Q: What does PBEsol give for B3 BeSe (-0.75% uniaxial strain along [111])?
A: The lowest zone-centre optic mode frequency (negative when imaginary) is 510.4 1/cm, the orientation-averaged phonon thermal conductivity at 300 K is 112.0 W m-1 K-1, the κ$_L$ perpendicular to c at 300 K is 111.2 W m-1 K-1, the κ$_L$,c(300 K) is 113.6 W m-1 K-1 and the direction-averaged lattice contribution to the thermal conductivity at 300 K with every element isotopically pure is 273.7 W m-1 K-1.

Q: What does PBEsol give for AlPSe$_4$ in I-4?
A: The lowest zone-centre optic mode frequency (negative when imaginary) is 55.18 1/cm, the orientation-averaged phonon thermal conductivity at 300 K is 2.133 W m-1 K-1, the κ$_L$ perpendicular to c at 300 K is 1.936 W m-1 K-1, the κ$_L$,c(300 K) is 2.527 W m-1 K-1, the direction-averaged lattice contribution to the thermal conductivity at 300 K with every element isotopically pure is 2.166 W m-1 K-1 and the average high-frequency dielectric constant is 7.307.

Task: estimate the PBEsol result for hexagonal La$_2$O$_2$S (+4.5% biaxial strain in the (0001) plane).
Answer: lowest zone-centre optic mode frequency (negative when imaginary) 99.61 1/cm, orientation-averaged phonon thermal conductivity at 300 K 4.736 W m-1 K-1, κ$_L$ perpendicular to c at 300 K 4.654 W m-1 K-1, κ$_L$,c(300 K) 4.899 W m-1 K-1 and direction-averaged lattice contribution to the thermal conductivity at 300 K with every element isotopically pure 4.741 W m-1 K-1
In experiments on unstrained La2O2S (hexagonal, P-3m1), the thermal conductivity is 0.05 W/(cm K) (single crystal).

Q: What does PET-MAD-S 1.6 (machine-learned potential) give for half-Heusler LiZnN (at 15 GPa)?
A: The lowest zone-centre optic mode frequency (negative when imaginary) is 408.0 1/cm, the orientation-averaged phonon thermal conductivity at 300 K is 30.04 W m-1 K-1 and the direction-averaged lattice contribution to the thermal conductivity at 300 K with every element isotopically pure is 40.30 W m-1 K-1.

Q: What does PET-OMAD-S (machine-learned potential) give for GeO2 in P42/mnm (on the lattice of OsO2)?
A: The lowest zone-centre optic mode frequency (negative when imaginary) is 134.9 1/cm.

Task: estimate the PET-MAD-S 1.6 (machine-learned potential) result for Mo$_2$RhPt in P4mm.
Answer: lowest zone-centre optic mode frequency (negative when imaginary) 56.93 1/cm

Q: What does MACE-MPA-0 (machine-learned potential) give for MgSiO$_3$ in R32?
A: The lowest zone-centre optic mode frequency (negative when imaginary) is 203.8 1/cm.

Q: What does r2SCAN give for hexagonal Na$_3$P in P6$_3$/mmc (+2% biaxial strain in the (0001) plane)?
A: The lowest zone-centre optic mode frequency (negative when imaginary) is 73.46 1/cm.

Task: estimate the PBEsol+D3 result for rutile SnO2 in P42/mnm.
Answer: lowest zone-centre optic mode frequency (negative when imaginary) 39.25 1/cm

Q: What does rigid-ion Morse (force field) give for alpha-LiAlO$_2$ (-1.5% uniaxial strain along [0001])?
A: The lowest zone-centre optic mode frequency (negative when imaginary) is 317.1 1/cm.

Q: What does PET-OMAD-S (machine-learned potential) give for Cu$_3$SbTe$_4$ in P-43m?
A: The lowest zone-centre optic mode frequency (negative when imaginary) is 47.39 1/cm.

Q: What does PBEsol give for Nb$_2$IrCu in Pmm2?
A: The lowest zone-centre optic mode frequency (negative when imaginary) is 74.99 1/cm.